Cl6 Li1 Ru1 in R-3 by M11 (remark: not the ground state) → net magnetization 0.38 μ_B/atom
HfZrCoIr in F-43m by r2SCAN → single-crystal elastic constant C11 273 GPa, single-crystal elastic constant C12 129 GPa, single-crystal elastic constant C44 75.0 GPa
Ga1 Nb2 in I4/mcm by r2SCAN → average interband ε₂ between 800 and 2500 nm 38
argutite (GeO$_2$), As$_{Ge}$–As$_{Ge}$ complex by r2SCAN → E(d = 4.41 Å) − E(nearest pair) for q = +2 (lowest found) -0.11 eV
Al1 Ga1 Sn2 Sr3 in Imm2 by r2SCAN → average atomic basin volume of strontium from Bader analysis 22.4 Å^3, average atomic basin volume of gallium from Bader analysis 32.5 Å^3, average atomic basin volume of aluminum from Bader analysis 21.0 Å^3, average atomic basin volume of tin from Bader analysis 49.6 Å^3
Gd1 K2 O8 Rb1 Ta2 in P-3m1 by r2SCAN → Curie–Weiss θ -1.0 K
B4 Bi2 Ca1 O10 in P-1 by r2SCAN (remark: without LO-TO splitting) → maximum zone-center phonon frequency (no LO-TO splitting) 1470 cm-1
CaSnS2 in P21/m by HSE06 → calculated direct band gap 0.85 eV, calculated electronic band gap E$_g$ with SOC included 0.81 eV, calculated lowest direct bandgap including spin-orbit interaction 0.82 eV